DFT results

## ordered Ba0.5Ca0.5As (P-6m2)
r2SCAN+rVV10 results
average electron effective mass: 0.24 m_e

## ordered Hf0.75Ti0.25Te2, 2D form
rVV10 results
DOS within ~0.2 eV of EF: 0.323 states/eV per atom

## RhPS (Pca21)
DFT-r2SCAN results
second-order elastic constant C11: 382 GPa
second-order elastic constant C12: 66.7 GPa
second-order elastic constant C13: 69.0 GPa
second-order elastic constant C22: 362 GPa
second-order elastic constant C23: 65.1 GPa
second-order elastic constant C33: 389 GPa

## interface between In(101) and ThO2(110)
r2SCAN+rVV10 results
remark: this method failed a lab check: a work of adhesion's change between two substrates
interfacial cleavage energy: 0.88 J m⁻²
W_adh (upper limit 2 × metal surface energy): 0.88 J m⁻²
wetting angle θ: 45 deg

## SrPtIn2 (Cmcm), (010) surface, ending in Sr over 2 In
DFT-r2SCAN results
WF: 2.6 eV

## Sc-Cu compound Sc5Cu2 (C2/c)
DFT-r2SCAN results
formation enthalpy: -0.1 eV/atom

## Na2CdSiSeS3 (Cmm2)
DFT-HSE06 results
calculated bandgap energy: 3.3 eV

## zirconium manganese phosphide (ZrMn3P2) (C2/m)
DFT-r2SCAN results
DOS at EF: 0.42 per eV per atom

## wurtzite ZnO (P63mc), Na on Zn's site next to S on O's site
DFT-HSE06 results
remark: Na_Zn–S_O(+5) can rearrange into a lower defect; the host may rearrange around Na_Zn–S_O(+5); Na_Zn–S_O(+5) may not be converged
metastable (+5/+4) defect level above the top of the valence band: 1.05 eV
metastable (+5/+4) defect level below the bottom of the conduction band: 1.48 eV

## indium rhodium telluride (InRh3Te5) (P2/m)
DFT-r2SCAN results
n(In 5s) per atom summed over filled states: 1.4
normalized first moment of the occupied In 5s projected density of states about EF: -5.22 eV
n(In 5p) per atom summed over filled states: 1.8
n(Rh 4d) per atom summed over filled states: 8.4
normalized first moment of the occupied Rh 4d projected density of states about EF: -3.04 eV
n(Te 5s) per atom summed over filled states: 1.8

## wurtzite MgTe (P63mc)
r2SCAN+rVV10 and r2SCAN results
second-order elastic constant C11: 56.8 GPa
second-order elastic constant C12: 32.1 GPa
second-order elastic constant C13: 26.7 GPa
second-order elastic constant C33: 62.6 GPa
second-order elastic constant C44: 11.0 GPa

## Mg-Ag-Au compound Mg3Ag2Au (P-3m1)
DFT-r2SCAN results
reflectivity at 450 nm: 84 %
reflectivity at 550 nm: 81 %
reflectivity at 633 nm: 72 %
reflectivity at 650 nm: 71 %

## TlBiTe2(10-14) [R-3m] on top of MgSb2O6(100) [P42/mnm]
r2SCAN+rVV10 results
work of separation (WoS): 0.810 J m⁻²
minimum distance across the interface d_min: 2.33 Å
interface dipole Δ: -1.47 eV

## Hf-Bi compound HfBi2 (P4/nmm)
DFT-r2SCAN results
softest optical mode frequency at q = 0 (negative if unstable): 48.33 cm-1

## Na(110) [Im-3m]/Zn2PN3(100) [Cmc21] stack
r2SCAN+rVV10 with HSE06 band edges results
remark: this method failed a lab check: a barrier's change between two metals on one substrate
barrier height ΦBn: 1.76 eV
barrier height ΦBp: 2.45 eV

## L11 PtCu (R-3m), +1.5% biaxial strain in the (11-20) plane
MEAM (force field) results
softest optical mode frequency at q = 0 (negative if unstable): 90.04 cm-1

## yttrium ruthenium oxide (YRuO3) (Pnma), V_{O} (q = 0) defect, under oxygen-rich conditions, 8d position at fractional coordinates 0.19, 0.56, 0.68
DFT-r2SCAN results
formation energy before geometry optimization: 4.92 eV
change in total magnetic moment: 0.0 μB

## enargite Cu3AsS4, free holes
r2SCAN + SOC results
remark: The undoped crystal's own electrons and holes change the coefficient by 10 μV/K or more up to 10¹⁸ per cm³ at 300 K, up to 10²⁰ at 600 K and up to 10²⁰ at 900 K, and the second set's often at heavier doping and lower temperature too. Those values, of which some even have their sign reversed, hang on the gap, and on giving electrons and holes the same relaxation time. r2SCAN usually makes a gap too narrow. HSE06 gives these bands a gap of 0.94 eV
maximum PF/τ at 300 K: 9.6 ×10¹⁰ W/(m K² s)
maximum PF/τ at 600 K: 27 ×10¹⁰ W/(m K² s)
maximum PF/τ at 900 K: 42 ×10¹⁰ W/(m K² s)

## Sm2O2(CN2) (P-3m1), interstitial Sm
r2SCAN with HSE06 band edges results
remark: further charges may be stable; 4f levels left out
(+3/+2) defect level above the top of the valence band: 2.72 eV
(+3/+2) defect level below the bottom of the conduction band: 2.33 eV
(+2/+1) defect level above the top of the valence band: 2.73 eV
(+2/+1) defect level below the bottom of the conduction band: 2.31 eV
(+1/0) defect level above the top of the valence band: 3.67 eV
donor ionization energy (+1/0): 1.38 eV

## Ba-Au-Sn compound BaAuSn (Imm2)
PET-OMat-S (machine-learned potential) results
cell volume per atom: 30 A^3/atom

## sodium tetrachloromercurate(II) (Cmmm)
DFT-r2SCAN results
average electron effective mass: 0.55 m_e

## In2MnMgF6 (Fm-3m)
MACE-MPA-0 (machine-learned potential) results
B0: 64 GPa

## BaMgTe2O7 (Ama2), V_{Te} defect
DFT-HSE06 results
(+3/+1) defect level above the top of the valence band: 0.53 eV
(+3/+1) defect level below the bottom of the conduction band: 3.28 eV
(+1/0) defect level above the top of the valence band: 1.62 eV
donor ionization energy (+1/0): 2.19 eV

## KNaLi2Be4P4 (C2/m)
r2SCAN+rVV10 results
cell volume per atom: 16 A^3/atom

## C18H6F6N2O4 (P21/c)
r2SCAN+rVV10 results
cell volume per atom: 10 A^3/atom

## CuMg(SeO3)2 (C2/m)
DFT-r2SCAN results
root-mean-square displacement of Cu along one axis at 0 K: 0.043 Å
root-mean-square displacement of Mg along one axis at 0 K: 0.054 Å
root-mean-square displacement of Se along one axis at 0 K: 0.040 Å
root-mean-square displacement of O along one axis at 0 K: 0.060 Å

## barium iron tungsten oxide (Ba2FeWO6) (R-3m)
r2SCAN+U results
antiferromagnetic transition temperature: 17 K
mean-field critical temperature: 28 K
Curie–Weiss temperature: -26 K
bandwidth of spin-wave excitations: 3.8 meV
maximum spin wave speed c_max: 2.5 km s⁻¹
slowest magnon speed: 1.9 km s⁻¹
experiment: Ba2FeWO6 (double perovskite, Fm-3m): Néel temperature = 20 K (polycrystal, neutron powder diffraction)

## cesium rubidium thallium bromide (Cs2RbTl3Br6) (C2/m)
r2SCAN+rVV10 results
hull distance: 42 meV atom⁻¹
atomization energy per atom: 2.98 eV/atom
volumetric mass density: 4.98 g cm⁻³
E_form (SOC): -1.408 eV/atom

## Mg-Li compound MgLi5 (P-62m)
MACE-MPA-0 (machine-learned potential) results
formation enthalpy: 0.0 eV/atom

## Sr-Pd-Cu compound Sr2Pd2Cu (Immm)
DFT-r2SCAN results
remark: metallic, and in good metals electrons carry most of the heat
B/G: 2.35
compressional wave velocity: 3.81 km s⁻¹
transverse elastic wave velocity vt: 1.99 km s⁻¹
mean acoustic wave velocity: 2.22 km s⁻¹
characteristic Debye temperature Θ: 232 K
κph,min: 0.53 W/(m K)

## NpNF (Pmmn)
DFT-r2SCAN results
hole effective mass along the a axis: 0.88 m_e
hole effective mass along the b axis: 0.99 m_e
c-axis hole effective mass: 6.0 m_e

## calcium palladium silicide (Ca3PdSi3) (C2/m)
DFT-r2SCAN results
reflectivity at 450 nm: 45 %
reflectivity at 550 nm: 40 %
reflectivity at 633 nm: 37 %
reflectivity at 650 nm: 36 %